Simulation summary

| formula | symmetry | method | spin moment of Ni [μB] | experiment |
|---|---|---|---|---|
| Ni | Fm-3m, No. 225 | RPBE | 0.71 | ordered moment = 0.6 μB (fcc, for Ni, 0 K, neutron diffraction) |